Computed values

TiVZn6 [P-6m2] / DFT-r2SCAN / ρλ figure of merit along the worst transport axis: 31.7 ×10⁻¹⁶ Ω m²